With LDA, we obtain for CaNiZnSi2 (I-4m2) a unit-cell volume (10 atoms) of 154.2 Å³.
Calculations on CeIrCu (Pnma) with r²SCAN yield a conventional cell volume (Z = 4) of 220.9 Å³.
With r2SCAN+rVV10, we obtain for Hf2Ir6Sc3Ta (Cmmm) a volume of the unit cell of 399.8 Å³, a number of formula units Z of 2 and a volume per atom of 16.66 Å³.
With r2SCAN+rVV10, we obtain for ClOYb (P4/nmm) a cell volume of 96.18 Å³, a number of formula units Z of 2 and a volume per atom of 16.03 Å³.
With rev-vdW-DF2, we obtain for Mo2NbSe5Te3Ti (Pm) a volume of the conventional unit cell of 274.9 Å³ and a number of atoms in the cell of 12.
With r²SCAN, we obtain for MgScGaC2 (P-4m2) a unit cell volume of 72.78 Å³, a number of formula units Z of 1 and a volume per atom of 14.56 Å³.
Calculations on MoReS3Se (P3m1) with PBE+D3(BJ) yield a unit-cell volume of 105.1 Å³ and a number of atoms in the cell of 6.
Calculations on ordered Hf0.5Ti0.5C (Cmmm) with PET-MAD-S 1.6 (machine-learned potential) yield a volume of the conventional unit cell of 98.89 Å³ and a number of atoms in the cell of 8.
With r2SCAN+D3(BJ), we obtain for C5H6N2O5 (P-1) a cell volume (Z = 2) of 322.7 Å³.
With PBEsol, we obtain for K (Im-3m) a volume of the unit cell (2 atoms) of 141.4 Å³.
With r²SCAN, we obtain for GaAl5As6 (C222) a unit-cell volume (Z = 2) of 548.4 Å³ and a volume per atom of 22.85 Å³.
Calculations on CuPd6Sn2 (P42/mnm) with r²SCAN yield a unit cell volume of 280.6 Å³ and a number of atoms in the cell of 18.
With r²SCAN, we obtain for As2CuMgSm (P3m1) a unit cell volume of 105.8 Å³, a number of atoms in the cell of 5 and a volume per atom of 21.15 Å³.
Calculations on Ge3Sc4 (I-43d) with r²SCAN yield a volume of the unit cell (28 atoms) of 562.0 Å³.
Calculations on RuGa2 (P4/mmm) with OFR2 yield a cell volume (Z = 1) of 47.69 Å³.
Calculations on MgPt7 (Fm-3m) with PBE yield a unit cell volume (32 atoms) of 498.6 Å³ and a volume per atom of 15.58 Å³.